Calculated properties

Calculations on selenium-site arsenic (As_{Se}) in rhombohedral TbLiSe2 in R-3m (in the growth limit that most favours this defect) with r²SCAN with HSE06 band edges yield a defect formation energy E^f for a mid-gap Fermi level of 1.04 eV.